Calculated properties

Within r2SCAN+rVV10, monoclinic FeTe4V (C2/m) is found to have an energy above hull (E_hull) of 89 meV atom⁻¹, a cohesive energy (E_coh) of 3.55 eV/atom, a density of states at the Fermi level of 0.50 per eV per atom, a bare electronic specific heat coefficient γ of 7.02 mJ/(mol K²), a ρ of 6.59 g/cc and a formation energy per atom including spin-orbit coupling of -0.236 eV/atom.
Rh5SnSi (P4/mmm) was studied in r2SCAN meta-GGA, where its energy above hull (E_hull) equals 86 meV atom⁻¹, its cohesive energy (E_coh) equals 5.42 eV/atom, its density of states at the Fermi level equals 0.72 per eV per atom, its bare electronic specific heat coefficient γ equals 11.83 mJ/(mol K²), its ρ equals 10.55 g/cc and its formation energy per atom including spin-orbit coupling equals -0.396 eV/atom.
Within r2SCAN meta-GGA, monoclinic C3In3Sc4Ta2 (C2/c) is found to have an energy above hull (E_hull) of 19 meV atom⁻¹, a cohesive energy (E_coh) of 5.86 eV/atom, a density of states at the Fermi level of 0.47 per eV per atom, a bare electronic specific heat coefficient γ of 13.4 mJ/(mol K²), a ρ of 7.40 g/cc and a formation energy per atom including spin-orbit coupling of -0.692 eV/atom.
Within r2SCAN meta-GGA, tetragonal As4Ca2IrNi3 (P-4m2) is found to have an energy above hull (E_hull) of 35 meV atom⁻¹, a cohesive energy (E_coh) of 4.37 eV/atom, a density of states at the Fermi level of 0.53 per eV per atom, a bare electronic specific heat coefficient γ of 12.5 mJ/(mol K²), a ρ of 7.51 g/cc and a formation energy per atom including spin-orbit coupling of -0.694 eV/atom.